Calculated properties

Calculations on LiBa$_{4}$SbSe$_{3}$ (P6$_{3}$/mmc) with DFT-r2SCAN yield a density of 4.80 g/cc, an energy above the lowest-energy combination of other phases of 6 meV/atom and an atomisation energy per atom of 4.18 eV/atom.
With DFT-r2SCAN, we obtain for SrCe$_{2}$N$_{3}$ (P-3m1) a density of 6.66 g/cc, an atomisation energy per atom of 5.51 eV/atom and a D(E$_{F}$) of 0.799 per eV per atom.
With r2SCAN+rVV10, we obtain for NaLaOs$_{4}$P$_{4}$ (C2/m) (NM calculation) a density of 10.09 g/cc, an atomisation energy per atom of 6.02 eV/atom and a D(E$_{F}$) of 0.40 per eV per atom.
With DFT-r2SCAN, we obtain for BaNi3Sb3 (Pm-3) a density of 6.78 g/cc, an energy above the lowest-energy combination of other phases of 120 meV/atom, an atomisation energy per atom of 3.76 eV/atom and a D(E$_{F}$) of 0.78 per eV per atom.
With r2SCAN+U, we obtain for KCr$_{2}$F$_{7}$ (Imma) a density of 3.24 g/cc and an energy above the lowest-energy combination of other phases of 23 meV/atom.
With DFT-r2SCAN, we obtain for CeNiSi (P6$_{3}$/mmc) a density of 6.75 g/cc, an energy above the lowest-energy combination of other phases of 6 meV/atom, an atomisation energy per atom of 5.17 eV/atom and a D(E$_{F}$) of 0.22 per eV per atom.
With DFT-r2SCAN, we obtain for galena (PbS) (Fm-3m) (-1.5% biaxial strain in the (001) plane) a density of 7.650 g/cc, an average nearest-neighbor distance ⟨d$_{NN}$⟩ of 2.943 Å, a min. S–1NN distance of 2.943 Å, a longest S–X distance (X = first-shell neighbor) of 2.999 Å and a relative change in the (001) interplanar spacing of 0.387 %. As measured, unstrained PbS (cubic, Fm-3m) has a density of 7.61 g/cm³.
With r2SCAN+rVV10, we obtain for LiBeBN$_{2}$ (I-4m2) a density of 1.94 g/cc, an energy above the lowest-energy combination of other phases of 210 meV/atom and an atomisation energy per atom of 5.26 eV/atom.